crystal & symmetry & method & result \\
\hline
trigonal ordered Ga0.25Al0.75As & P3m1 & Boltzmann equation in r2SCAN & fractional contribution of intermode tunnelling to κ_ph at T = 300 K from the phonon Boltzmann equation in r2SCAN 0.00 %; ratio of largest to smallest principal lattice thermal conductivity at 300 K from the phonon Boltzmann equation at the r²SCAN level 1.49; lattice thermal conductivity along the least conductive direction at 300 K (BTE, r2SCAN) 35.69 W/(m·K); mean relative phonon linewidth at 300 K (BTE, r2SCAN) 0.30 %; isotropic average of the lattice thermal conductivity at 300 K at the r2SCAN level 47.4 W/(m·K) \\
rhombohedral Al8C3N4 & R-3m & HSE & calculated energy gap 0.0 eV \\